First-principles data

Calculations on ZrNi3Ge2 in P63/mmc, No. 194 with DFT (PBEsol) yield a cell volume V of 162.7 Å³ and a number of formula units Z of 2.